First-principles data

AM05 run on Cs2Rb2NaLi3S4 (space group Fmm2) finished: cell volume = 1253 Å³, number of formula units Z = 4, volume per atom = 26.11 Å³
DFT (r2SCAN) run on Ni4GeSi (space group P2_1/m) finished: cell volume V (12 atoms) = 133.4 Å³
PET-OMat-S (machine-learned potential) run on ScZn2Al (space group P4/mmm) finished: unit cell volume (4 atoms) = 67.91 Å³
r2SCAN+rVV10 run on C14H8Cl2N2O2 (space group P2_1/c) finished: unit cell volume (56 atoms) = 619.9 Å³
DFT (r2SCAN) run on Zr2AgIn (space group Pmmm) finished: unit cell volume = 83.40 Å³, number of formula units Z = 1
MACE-MPA-0 (machine-learned potential) run on Zr4CN3 (space group Pm-3m) finished: volume of the unit cell (8 atoms) = 99.02 Å³
DFT (r2SCAN) run on VWCr2 (space group Fm-3m) finished: volume of the conventional unit cell (Z = 4) = 210.7 Å³
DFT (r2SCAN) run on ZrRuPtZn (space group Pmmm) finished: conventional cell volume (4 atoms) = 62.42 Å³